Calculated properties

crystal	space group	theory	result
Cd3ZnTe4	P-43m	MS-PBEl	unit-cell volume 270.1 Å³; number of formula units Z 1
SrYCuSe3	P21/m, #11	r2SCAN+rVV10	unit-cell volume 300.4 Å³; number of formula units Z 2
LaGdAu2Ge2	P3m1, #156	r2SCAN	unit-cell volume 136.0 Å³; number of atoms in the cell 6; volume per atom 22.66 Å³
Ni5ZrO4(BO3)2	Pnma, #62	r2SCANh	unit-cell volume (Z = 4) 695.5 Å³
MgLuNS	P4/mmm, #123	PBEsol	unit-cell volume (4 atoms) 61.15 Å³
Cu7O4	R-3m, #166	r2SCAN	unit-cell volume (hexagonal axes) 441.2 Å³; number of formula units Z 3
InGaAsP3	P3m1, #156	GFN1-xTB (tight binding)	unit-cell volume 136.1 Å³; number of atoms in the cell 6; volume per atom 22.68 Å³
vanadium dioxide (VO2)	Fmm2, #42	r2SCAN+D3(BJ)	unit-cell volume (12 atoms) 124.4 Å³; volume per atom 10.37 Å³
In5GaN2As4	Cm, #8	PET-OMAD-S (machine-learned potential)	unit-cell volume 541.9 Å³; number of atoms in the cell 24
GeSi3O8	P2/m	rigid-ion Morse (force field)	unit-cell volume 103.3 Å³; number of formula units Z 1
monoclinic europium phosphate	-	BEEF-vdW	unit-cell volume 305.5 Å³; number of atoms in the cell 24
AuCoO2	R-3m, #166	MACE-MPA-0 (machine-learned potential)	unit-cell volume (hexagonal axes, 12 atoms) 140.9 Å³; volume per atom 11.74 Å³
Zr2Ni7	C2/m, #12	PBEsol	unit-cell volume (Z = 2) 224.1 Å³; volume per atom 12.45 Å³
Ge3Si	P3m1, #156	GFN1-xTB (tight binding)	unit-cell volume 94.89 Å³; number of atoms in the cell 4
CaB2PtO6	R-3	PET-OMat-S (machine-learned potential)	unit-cell volume (hexagonal axes) 329.0 Å³; number of atoms in the cell 30; volume per atom 10.97 Å³
Ge3SeTe2	I4/mmm	SevenNet-0 (machine-learned potential)	unit-cell volume 310.3 Å³; number of atoms in the cell 12